DFT results

RuPt [R-3m] | PBEsol+DMFT | largest screened d-shell local moment in the paramagnetic phase 0.116 Bohr magnetons | largest instantaneous d-electron local moment 1.603 Bohr magnetons | mass enhancement factor 1.120
MoVSe4 [Pm], free-standing 2D crystal, 1 layer | PBEsol+DMFT | largest screened d-shell local moment in the paramagnetic phase 0.458 Bohr magnetons | largest instantaneous d-electron local moment 1.851 Bohr magnetons | mass enhancement factor 1.364
PdB2F8 [C2/m] | PBEsol+DMFT | largest screened d-shell local moment in the paramagnetic phase 1.874 Bohr magnetons | largest instantaneous d-electron local moment 1.905 Bohr magnetons
PdNiIn4 [Fmmm], neutral Pd vacancy defect, 24-atom cell | PBEsol+DMFT | largest screened d-shell local moment in the paramagnetic phase 0.055 Bohr magnetons | largest instantaneous d-electron local moment 0.962 Bohr magnetons
LaPd5Ge2 [C2/m] | PBEsol+DMFT | largest screened d-shell local moment in the paramagnetic phase 0.019 Bohr magnetons | largest instantaneous d-electron local moment 0.736 Bohr magnetons | mass enhancement factor 1.024
anti-ReO3 Cu3N, substitutional Ti impurity at the Cu site, 1 in 24 | PBEsol+DMFT | largest screened d-shell local moment in the paramagnetic phase 1.048 Bohr magnetons | largest instantaneous d-electron local moment 1.618 Bohr magnetons
RhNi4 [I4/m] | PBEsol+DMFT | largest screened d-shell local moment in the paramagnetic phase 0.280 Bohr magnetons | largest instantaneous d-electron local moment 1.235 Bohr magnetons | mass enhancement factor 1.905
Pd6Ge2S [P-62m], substitutional Mn impurity at the Pd site (4-fold site), 8.33% Mn | PBEsol+DMFT | largest screened d-shell local moment in the paramagnetic phase 2.069 Bohr magnetons | largest instantaneous d-electron local moment 2.740 Bohr magnetons
LaPdAl [Pnma], on the lattice of GdPdAl | PBEsol+DMFT | largest screened d-shell local moment in the paramagnetic phase 0.000 Bohr magnetons | largest instantaneous d-electron local moment 0.767 Bohr magnetons | mass enhancement factor 1.004
TaWFe4 [P-3m1] | PBEsol+DMFT | largest screened d-shell local moment in the paramagnetic phase 0.756 Bohr magnetons | largest instantaneous d-electron local moment 1.974 Bohr magnetons | mass enhancement factor 1.806
LaPdMnGe2 [I-4m2], at 5 GPa | PBEsol+DMFT | largest screened d-shell local moment in the paramagnetic phase 3.200 Bohr magnetons | largest instantaneous d-electron local moment 3.422 Bohr magnetons
RuNi2AgCu4 [R-3m] | PBEsol+DMFT | largest screened d-shell local moment in the paramagnetic phase 0.481 Bohr magnetons | largest instantaneous d-electron local moment 1.556 Bohr magnetons | mass enhancement factor 1.715
CaF2-type NiSi2, -1% biaxial strain in the (001) plane | PBEsol+DMFT | largest screened d-shell local moment in the paramagnetic phase 0.000 Bohr magnetons | largest instantaneous d-electron local moment 0.972 Bohr magnetons | mass enhancement factor 1.061
L12 CrPt3, +1.5% biaxial strain in the (001) plane | PBEsol+DMFT | largest screened d-shell local moment in the paramagnetic phase 3.591 Bohr magnetons | largest instantaneous d-electron local moment 3.821 Bohr magnetons
Mn2RuGa [P4/mmm] | PBEsol+DMFT | largest screened d-shell local moment in the paramagnetic phase 3.253 Bohr magnetons | largest instantaneous d-electron local moment 3.482 Bohr magnetons
L12 FePt3 | PBEsol+DMFT (remark: not the ground state) | largest screened d-shell local moment in the paramagnetic phase 2.892 Bohr magnetons | largest instantaneous d-electron local moment 3.037 Bohr magnetons